DFT results

## MnFe₅GeGa in Amm2, uniaxial strain ε = +1.5% along [010]
DFT (PBEsol) results
cell volume per atom: 11.5 A^3/atom